[DFT-HSE06] Sc4YN5 (#71): theoretical band gap = 0.88 eV